Calculated properties

* Ge1 Mn1 O6 Sn1 (P312, no. 149): r²SCAN+U stabilisation of the most favourable collinear or non-collinear magnetic structure with respect to FM 3 meV per magnetic atom